Computed values

DFT (LDA) gives SnSb4Te7 (P-3m1) an elastic constant C44 of 41.52 GPa and a Poisson's ratio (Hill average) of 0.236.